Computed values

Calculations on V2La5O12 (space group C2, #5) with r2SCAN+U yield a cell volume (38 atoms) of 572.7 Å³.